DFT results

## La3Ir7Rh2 in No. 166
r2SCAN+rVV10 results
density of electronic states g(E) within roughly 0.4 eV on either side of the Fermi level: 0.825 states/eV per atom